Computed values

compound, symmetry, system, method, result
C13H9CdN5S5, P-1, -, r²SCAN+rVV10, Bader volume averaged over Cd sites 15.7 Å³; Bader volume averaged over C sites 10.9 Å³; Bader volume averaged over N sites 17.0 Å³; Bader volume averaged over H sites 5.7 Å³; Bader volume averaged over S sites 29.0 Å³
SrIn2Sn, P21/m, -, r²SCAN, "bare plasma frequency ωpl 2.63 eV; Fermi velocity vF (rms) 5.48 ×10⁵ m/s; ρ0 × λ 43.0 ×10⁻¹⁶ Ω m²; ħω_p,min 1.79 eV; largest intraband plasma frequency 3.17 eV; figure of merit ρλ along the optimal transport axis 31.3 ×10⁻¹⁶ Ω m²"
Zr0.25Hf0.75O2, "P21/c, No. 14", random solid solution, HSE06, theoretical band gap with SOC 5.49 eV; theoretical direct band gap 5.55 eV; theoretical band gap bowing parameter 0.42 eV
Np2K2S5, "Cmce, No. 64", -, r²SCAN, theoretical energy gap 0.00 eV
Au4Ca3Ge4, "Immm, No. 71", -, r²SCAN, V/N 21.7 Å³ per atom
Sn2Pt9Sc, "P4/mmm, No. 123", -, r²SCAN, C11 301 GPa; C12 182 GPa; C13 180 GPa; C33 297 GPa; C44 85.5 GPa; C66 94.8 GPa
Rh2Sm3, "R-3, No. 148", -, r²SCAN, C15 1.3 GPa
Al2Ba2Si3, "C2/m, No. 12", -, r²SCAN, density of electronic states at εF 0.39 per eV per atom
Fe5Sr6O15, "P1, No. 1", -, r²SCAN+U, C45 13.1 GPa; C46 14.0 GPa; C56 13.6 GPa
In2AuCa6, "P42/mnm, No. 136", -, r²SCAN, hyperbolic bandwidth 0.00 eV; average interband contribution to Im(ε) in the 800–2500 nm range 45
Zr2Cr3Mn, C2/m, "(110) surface, ending in half a plane of Cr over Zr", r²SCAN, work function φ 3.18 eV
HfCaLi2F8, "I-4, No. 82", -, r²SCAN, E_coh (SOC) 5.38 eV/atom